{"compound": "Si", "space_group": "Ia-3", "system": "-1.5% uniaxial strain along [001]", "method": "SG4", "remark": "doubtful: differences from other cells or methods may come from unequal k-meshes, smearings or other settings", "wavenumber of the lowest-lying optical phonon at the Brillouin zone centre (negative if imaginary) [cm-1]": 130.6}
{"compound": "Rb2AsAgCl6", "space_group": "Fm-3m", "method": "HSE06 hybrid DFT", "wavenumber of the lowest-lying optical phonon at the Brillouin zone centre (negative if imaginary) [cm-1]": -27.32}
{"compound": "LaTaAs2", "space_group": "R-3m", "method": "MACE-MPA-0 (machine-learned potential)", "wavenumber of the lowest-lying optical phonon at the Brillouin zone centre (negative if imaginary) [cm-1]": 80.90}
{"compound": "O1-NiO2", "space_group": "P-3m1", "method": "HSE06+D3", "wavenumber of the lowest-lying optical phonon at the Brillouin zone centre (negative if imaginary) [cm-1]": 575.6}
{"compound": "TiSn3S6Te2", "space_group": "P3m1", "system": "uniaxial strain ε = -4.5% along [11-20]", "method": "rVV10", "wavenumber of the lowest-lying optical phonon at the Brillouin zone centre (negative if imaginary) [cm-1]": 12.27}
{"compound": "HgTl2PbBr4", "space_group": "C2/m", "system": "-0.75% biaxial strain parallel to (010)", "method": "DFT (PBEsol)", "wavenumber of the lowest-lying optical phonon at the Brillouin zone centre (negative if imaginary) [cm-1]": 14.23, "average ε∞": 6.444, "directionally averaged long-wavelength refractive index": 2.538}
{"compound": "CsSnCl2Br", "space_group": "Cm", "method": "HSE06 hybrid DFT", "wavenumber of the lowest-lying optical phonon at the Brillouin zone centre (negative if imaginary) [cm-1]": 31.10}
{"compound": "B19 TiPt", "system": "uniaxial strain ε = +4.5% along [001]", "method": "MEAM (force field)", "wavenumber of the lowest-lying optical phonon at the Brillouin zone centre (negative if imaginary) [cm-1]": 97.51}
{"compound": "Ti2W2C3", "space_group": "Imm2", "method": "PET-OMat-S (machine-learned potential)", "wavenumber of the lowest-lying optical phonon at the Brillouin zone centre (negative if imaginary) [cm-1]": 111.3}
{"compound": "FeB-type TiSi", "system": "(100) biaxial strain, ε∥ = +1.6%, ε⊥ = 0", "method": "r2SCAN meta-GGA", "wavenumber of the lowest-lying optical phonon at the Brillouin zone centre (negative if imaginary) [cm-1]": 168.2}
{"compound": "Rb3Al2GaBi3H3", "space_group": "R3", "method": "r2SCAN meta-GGA", "wavenumber of the lowest-lying optical phonon at the Brillouin zone centre (negative if imaginary) [cm-1]": 46.76}
{"compound": "Nb2GaP", "space_group": "R-3m", "method": "r2SCAN meta-GGA", "wavenumber of the lowest-lying optical phonon at the Brillouin zone centre (negative if imaginary) [cm-1]": 157.9}